Simulation summary

| Formula | Symmetry | Functional | Volume [Å³/atom] |
|---|---|---|---|
| Tl6GeI10 | P-31c | r2SCAN+rVV10 | 36.7 |